r2SCAN+rVV10 shifted to the HSE06 gap predicts that Cu<sub>2</sub>Cd<sub>3</sub>Cl<sub>8</sub> in C2/m has a direct absorption edge (α = 1 μm⁻¹) of 3.45 eV, a theoretical absorption onset relative to the band gap of 0.23 eV, a direct absorption edge (α = 10 μm⁻¹) of 4.78 eV, an optical absorption coefficient for vertical transitions at a wavelength of 589 nm of 0.00 per μm and a η<sub>max</sub> of an ideal 0.5 μm thick solar cell (direct transitions only) of 1.4 %.

r2SCAN+U shifted to the HSE06 gap predicts that MgMn<sub>3</sub>O<sub>7</sub> in R-3 has a direct absorption edge (α = 1 μm⁻¹) of 3.78 eV, a theoretical absorption onset relative to the band gap of 0.16 eV, a direct absorption edge (α = 10 μm⁻¹) of 3.95 eV, an optical absorption coefficient for vertical transitions at a wavelength of 589 nm of 0.00 per μm and a η<sub>max</sub> of an ideal 0.5 μm thick solar cell (direct transitions only) of 0.3 %.

r2SCAN shifted to the HSE06 gap gives CaCu<sub>2</sub>F<sub>6</sub> in I4/mmm a direct absorption edge (α = 1 μm⁻¹) of 4.19 eV, a theoretical absorption onset relative to the band gap of 0.14 eV, a direct absorption edge (α = 10 μm⁻¹) of 4.62 eV, an optical absorption coefficient for vertical transitions at a wavelength of 589 nm of 0.00 per μm and a η<sub>max</sub> of an ideal 0.5 μm thick solar cell (direct transitions only) of 0.0 %.

r2SCAN+U shifted to the HSE06 gap gives Cs<sub>2</sub>NaVF<sub>6</sub> in C2/m a direct absorption edge (α = 1 μm⁻¹) of 7.22 eV, a theoretical absorption onset relative to the band gap of 3.58 eV, a direct absorption edge (α = 10 μm⁻¹) of 7.61 eV, an optical absorption coefficient for vertical transitions at a wavelength of 589 nm of 0.00 per μm and a η<sub>max</sub> of an ideal 0.5 μm thick solar cell (direct transitions only) of 0.1 %.